DFT results

Crystal, Space group, Functional, CO adsorption energy (HSE06+D4) [eV]
(101)-oriented Ag2In2Te3S surface, "C2, no. 5", the study of adsorption in HSE06+D4 (starting from r²SCAN+rVV10's structures), -0.32